According to PET-OMat-S (machine-learned potential), LiZnSBr (P3m1) has a lowest optical phonon at the zone centre (negative if imaginary) of 52.24 cm⁻¹, a mean lattice thermal conductivity at 300 K of 7.561 W/(m K), a lattice thermal conductivity across the c axis at 300 K of 8.844 W/(m K), a lattice thermal conductivity along the c axis at 300 K of 4.995 W/(m K) and a mean lattice thermal conductivity at 300 K with a single isotope of each element of 7.785 W/(m K).

According to HSE06+D3, Hf2ZrSSe5 (Cm) has a lowest optical phonon at the zone centre (negative if imaginary) of 57.00 cm⁻¹.

According to r2SCAN meta-GGA, K3RbAg2Sb2 (Pm) has a lowest optical phonon at the zone centre (negative if imaginary) of 51.76 cm⁻¹.

At the GGA-PBEsol level, TaW2B2 (P4/mbm) shows a lowest optical phonon at the zone centre (negative if imaginary) of 97.32 cm⁻¹, a resistivity from phonons at 300 K (in the basal plane) of 27.15 μΩ cm, a resistivity from phonons at 300 K (along c) of 43.57 μΩ cm, an electron-phonon coupling constant λ of 0.867 and an electrons' mean free path at 300 K of 3.681 nm.

According to HSE06 hybrid DFT, WNbC2 (Pmm2) has a lowest optical phonon at the zone centre (negative if imaginary) of 172.3 cm⁻¹.

At the GGA-PBEsol level, Cu2AuSbS4 (I-42m) (ε_[001] = +2%, uniaxial) shows a lowest optical phonon at the zone centre (negative if imaginary) of 13.15 cm⁻¹.

According to PET-OMAD-S+D3(BJ) (machine-learned potential), TiSiC2 (P63mc) has a lowest optical phonon at the zone centre (negative if imaginary) of 100.7 cm⁻¹.

According to GFN1-xTB (tight binding), V4C3O (Cmmm) has a lowest optical phonon at the zone centre (negative if imaginary) of 153.3 cm⁻¹.